DFT results

r²SCAN with the RPA's correction run on CoPt3 in Pm-3m finished: average vacancy-set energy with RPA correction = 2.12 eV